DFT results

When the point defect V(Mg) in Mg3(BO3)2 (space group No. 58) (2a position with (x, y, z) = (0, 0, 0)) is calculated with r2SCAN with HSE06 band edges, the luminescence band width at room temperature for capture of an electron by the defect with charge -1 is 0.79 eV.